First-principles data

Q: What does r2SCAN give for monoclinic Pt3YBa4O12 (C2/m, monoclinic)?
A: The d ln μ/d ln V of the magnetic moment μ is 0.35 and the K is 108 GPa.

Q: What does r2SCAN give for Pb4HfTi3O12 (I4mm)?
A: The largest principal value of the r2SCAN BTE lattice thermal conductivity tensor at 300 K is 2.30 W/m·K.

Q: What does TASK give for cubic Sc2CaO4 (Fd-3m, cubic)?
A: The excess of the minimum direct energy gap over Eg (DFT, TASK functional) is 0.26 eV.

Q: What does HSE06 give for N on O's site in Ba7Zr(BO3)6 (R-3) (site 18f at 0.04 0.15 0.38)?
A: The (0/+) defect level above the top of the valence band is 0.83 eV, the (0/+) defect level below the bottom of the conduction band is 4.91 eV, the (-/0) defect level above the top of the valence band is 2.08 eV and the (-/0) defect level below the bottom of the conduction band is 3.66 eV.

Q: What does r2SCAN+rVV10 give for a film of cubic silicon(110) on cubic bismuth stannate (110)?
A: The interfacial work of separation is 1.60 J m-2, the smallest cross-interface atomic separation is 1.64 Å and the interface dipole potential step ΔV is 0.13 eV.

Q: What does r2SCAN-L give for NbAg4 (C2/m)?
A: The N(E) within ~0.4 eV of EF is 0.788 states/eV per atom.

Q: What does r2SCAN+U give for Sr5BiNi2O10 (I4/mmm)?
A: The C11 is 202 GPa, the C12 is 75.0 GPa, the C13 is 80.3 GPa, the C33 is 128 GPa, the C44 is 65.8 GPa and the C66 is 87.1 GPa.

Q: What does r2SCAN give for amorphous Fe62Si20Zr10B8 (remark: a learned potential made the glass)?
A: The ρ is 6.71 g cm⁻³.

Q: What does HSE06 give for cubic SnIrMnTi (F-43m, cubic)?
A: The minimum optical phonon frequency ω_min at the Γ point (imaginary modes negative) is 194.5 cm-1.

Q: What does r2SCAN give for tetragonal SnOs4Pa2Li (P4/mmm, tetragonal)?
A: The mass density is 15.53 g cm⁻³, the decomposition energy (negative if stable) is 349 meV per atom, the E_coh is 6.26 eV/atom and the N(EF) is 0.508 per eV per atom.

Task: estimate the r2SCAN result for tetragonal In4Rh5Nb (P4/mmm, tetragonal).
Answer: DOS at EF 0.55 per eV per atom

Q: What does PBEsol give for tetragonal Fe2CoMn (P4/mmm, tetragonal) (periodic 1/1 multilayer)?
A: The formation energy per atom is 0.06 eV/atom.

Q: What does r2SCAN give for orthorhombic InSe2O5F (C222_1, orthorhombic)?
A: The square root of the per-axis mean-square displacement (MSD) of In at 0 K is 0.037 Å, the square root of the per-axis mean-square displacement (MSD) of Se at 0 K is 0.041 Å, the square root of the per-axis mean-square displacement (MSD) of O at 0 K is 0.066 Å and the square root of the per-axis mean-square displacement (MSD) of F at 0 K is 0.068 Å.

Task: estimate the r2SCAN result for tetragonal Y4Na5Si4O16F (I-4, tetragonal).
Answer: average phonon frequency of the Na atoms 171 cm-1, average phonon frequency of the Y atoms 195 cm-1, average phonon frequency of the Si atoms 600 cm-1, average phonon frequency of the O atoms 467 cm-1 and average phonon frequency of the F atoms 262 cm-1

Task: estimate the r2SCAN result for triclinic Nb5Hf2AlSc3MnO24 (P-1, triclinic).
Answer: formation energy per atom -3.23 eV/atom

Task: estimate the r2SCAN result for NiAgBi2 (P-3m1).
Answer: bulk modulus B 76 GPa

Q: What does RPBE give for the (111) surface of monoclinic Sn5Cu4Ni2 (C2/c, monoclinic) (slab: large)?
A: The Ead of H using RPBE is -0.27 eV, the Ead of S using RPBE is -0.95 eV and the DFT-RPBE ΔΔE_ads(H − S) is 0.67 eV.

Task: estimate the HSE06 result for S_O in pinchite (Hg5O4Cl2) (site fraction 1/16).
Answer: calculated largest spacing between adjacent energy levels near the Fermi level 1.529 eV and calculated energy gap between occupied and unoccupied states 1.529 eV

Task: estimate the PBEsol result for tetragonal Ni2CoMo (P4/mmm, tetragonal).
Answer: N(E) within ~0.2 eV of EF 1.484 states/eV per atom and avg. Fermi velocity vF 2.072 10⁵ m/s

Task: estimate the r2SCAN+U result for rhombohedral AmCuO2 (R-3m, rhombohedral).
Answer: bulk modulus B 113 GPa

Q: What does HSE06+SOC give for YP5 (P21/m)?
A: The intrinsic conductivity per unit relaxation time (σ/τ) at T = 600 K is 0.0043 ×10¹⁸ per Ω m s and the intrinsic conductivity per unit relaxation time (σ/τ) at T = 900 K is 0.078 ×10¹⁸ per Ω m s.

Task: estimate the r2SCAN+rVV10 result for monoclinic C8H6CdClN3O3S (P2_1, monoclinic).
Answer: in-plane me* 14 m_e, electron effective mass for density of states calculations 12 m_e, effective density of states for electrons at T = 300 K 1.1e+21 per cm³, energy distance from the lowest conduction band to the next 0.00 eV, hole effective mass 4.5 m_e and in-plane hole effective mass 3.1 m_e

Q: What does r2SCAN+rVV10 give for trigonal Au2NiSb6 (P-31m, trigonal)?
A: The imaginary part of the interband dielectric function at 3 eV is 14 and the imaginary part of the interband dielectric function at 5 eV is 4.6.

Task: estimate the HSEsol result for trigonal Fe2CuRbSe4 (P3_1, trigonal).
Answer: maximum magnetic moment on an individual atom 3.67 Bohr magnetons and saturation magnetisation μ_0M_s 0.00 T